Computed values

Task: estimate the r2SCAN, against HSE06's band edges result for a Lu substitutional on Ti (Lu_Ti) in tetragonal BaSr3Ti4O12 (space group #107).
Answer: acceptor charge transition level referenced to the VBM 0.32 eV, deepest defect transition level, from the nearer of the VBM and CBM 0.32 eV, defect emission peak energy 1.98 eV and classical capture barrier 0.94 eV

Task: estimate the r2SCAN+rVV10, against HSE06's band edges result for an Ag substitutional on Cd (Ag_Cd) in monoclinic Cd2Zn2TeSe3 (space group #5).
Answer: acceptor charge transition level referenced to the VBM 0.57 eV, deepest defect transition level, from the nearer of the VBM and CBM 0.57 eV, defect emission peak energy 1.05 eV and classical capture barrier 1.81 eV